Simulation summary

When silver bismuth tungstate (I4̄, no. 82) is calculated with DFT-r2SCAN, the largest Pockels coefficient is 4.82 pm/V, the largest n3r is 53.1 pm/V and the largest n3r over the permittivity along the field is 1.44 pm/V.
When N_{S} in Cu₂CdSnSe₃S (Cm, no. 8) (in the growth that favours it most) is calculated with r²SCAN with HSE06 band edges, the formation energy with Fermi level at valence band top (charge 0) is 3.23 eV and the formation energy with Fermi level at valence band top (charge -1) is 3.27 eV.
We ran DFT-r2SCAN on CoNiPd (C2/m, no. 12) and found that its nearest neighbours (Co–Co) is 2.29 Å, its nearest neighbours (Co–Ni) is 2.47 Å and its nearest neighbours (Ni–Pd) is 2.58 Å.
When TiIr (Cmcm, no. 63) is calculated with DFT-r2SCAN, the mean Bader basin volume (Ti) is 9.0 Å³ and the mean Bader basin volume (Ir) is 20.8 Å³.
When a (110)-oriented surface of TaVO₄ (C2/m, no. 12) (O termination above O and V, from the bulk band edges) is calculated with DFT-HSE06, the surface ionization energy is 6.29 eV.
When La6As5Se (C2/m) is calculated with r²SCAN+rVV10, the electrons per atom (filled shells, La 5d) is 1.9, the electrons per atom (filled shells, La 4f) is 0.2, the band centre from the Fermi level (filled shells, La 4f) is -2.00 eV, the electrons per atom (filled shells, As 4s) is 1.5, the band centre from the Fermi level (filled shells, As 4s) is -10.24 eV and the electrons per atom (filled shells, As 4p) is 3.8.
We ran DFT-r2SCAN on Ca₂YZrAs₄ (P2/m, no. 10) and found that its mean Bader charge (Ca) is 1.43 e, its mean Bader charge (Y) is 1.80 e, its mean Bader charge (Zr) is 1.84 e and its mean Bader charge (As) is -1.62 e.
When LiMgSc₂Pt₂ (P1̄, no. 2) is calculated with vdW-DF3-opt2, the density of states within about 0.4 eV of the Fermi level is 0.623 states/eV per atom.
When La₆CoIn₂ (C2/m, no. 12) is calculated with DFT-r2SCAN, the nearest neighbours (La–Co) is 2.49 Å and the nearest neighbours (La–In) is 3.64 Å.
When V₅MnRu₂ (I4/mmm, no. 139) is calculated with DFT-r2SCAN, the electrons per atom (filled shells, V 3d) is 3.9, the band centre from the Fermi level (filled shells, V 3d) is -2.20 eV, the electrons per atom (filled shells, Mn 3d) is 5.9, the band centre from the Fermi level (filled shells, Mn 3d) is -2.37 eV, the electrons per atom (filled shells, Ru 4d) is 7.3 and the band centre from the Fermi level (filled shells, Ru 4d) is -3.47 eV.
When RbTmCl₄ (C2/c, no. 15) is calculated with r²SCAN+rVV10, the mean Bader charge (Rb) is 0.88 e, the mean Bader charge (Tm) is 2.13 e and the mean Bader charge (Cl) is -0.75 e.
When Li_{Mg} in L-Mg₂NF is calculated with DFT-HSE06 (remark: further charges may be stable), the transition level above valence band (0/-1) is 0.66 eV and the transition level below conduction band (0/-1) is 2.94 eV.
We ran DFT-r2SCAN on Zn2Ga4Al5 (P-1) and found that its reflectance (450 nm) is 89 %, its reflectance (550 nm) is 89 %, its reflectance (633 nm) is 88 % and its reflectance (650 nm) is 88 %.
We ran DFT-r2SCAN on Hf₂Zr₃Zn₃ (Immm, no. 71) and found that its energy of formation is -0.20 eV/atom.
When Sr₃Ag₈In₃ (Immm, no. 71) is calculated with DFT-r2SCAN, the unscreened plasma energy of free electrons is 4.23 eV, the least unscreened plasma energy over polarisations is 4.07 eV, the lowest plasmon is 8.80 eV, the plasmonic quality −ε1/ε2 at 633 nm is 1.1, the sunlight absorbed by an opaque piece is 25 % and the daylight through a 10 nm film is 34 %.
We ran DFT-r2SCAN on Ba₂Pt₄CuSb₃ (P4̄m2, no. 115) and found that its states at the Fermi level per eV per atom of its element (Ba 5d) is 0.40, its states at the Fermi level per eV per atom of its element (Pt 5d) is 0.34, its states at the Fermi level per eV per atom of its element (Cu 3d) is 0.13, its states at the Fermi level per eV per atom of its element (Sb 5s) is 0.032 and its states at the Fermi level per eV per atom of its element (Sb 5p) is 0.45.
We ran DFT-r2SCAN on Ca₂LaAgF₈ (I4/mmm, no. 139) and found that its mean Bader charge (Ag) is 0.80 e, its mean Bader charge (Ca) is 1.71 e, its mean Bader charge (La) is 2.36 e and its mean Bader charge (F) is -0.82 e.
When Cu₅MnF₁₂ (C2/m, no. 12) is calculated with r²SCAN+U, the field gradient Vzz (Mn) is -4.01 ×10²¹ V/m², the field gradient's asymmetry (Mn) is 0.99, the quadrupole coupling size (Mn) is 32.0 MHz and the highest NQR line (Mn) is 8.48 MHz.
We ran DFT-r2SCAN on alpha-silver difluoride (Pbca, no. 61) and found that its gap slope with pressure is -25.0 meV/GPa, its calculated gap slope with log volume is 1.37 eV, its calculated least direct gap slope with log volume is 0.88 eV, its log moment slope with log volume is -0.11 and its hydrostatic bulk modulus is 54.9 GPa.
We ran DFT-r2SCAN on Sr₂Ag₂In₃ (C2/m, no. 12) and found that its elastic constant (C44) is 32.8 GPa, its elastic constant (C55) is 14.0 GPa, its elastic constant (C66) is 17.4 GPa, its elastic constant (C15) is 5.3 GPa, its elastic constant (C25) is -0.5 GPa and its elastic constant (C35) is 8.4 GPa.
We ran DFT-r2SCAN on SrBiOsO6 (P-31c) and found that its site moments (Os) is 0.53 μB.
We ran DFT-r2SCAN on Ti3Fe4Si4 (Immm) and found that its plasma frequency is 2.33 eV, its rms Fermi velocity is 2.23 ×10⁵ m/s, its resistivity times mean free path is 22.3 ×10⁻¹⁶ Ω m², its lowest plasma frequency is 1.97 eV, its highest plasma frequency is 2.50 eV and its resistivity times mean free path along best axis is 19.9 ×10⁻¹⁶ Ω m².
When Zr₂Zn₃Al₃ (Pmmm, no. 47) is calculated with PET-MAD-S 1.6 (machine-learned potential), the volume is 16.6 Å³/atom.
When Be₃SiP₂Se₂ (P4̄m2, no. 115) is calculated with DFT-HSE06, the calculated band gap is 2.08 eV.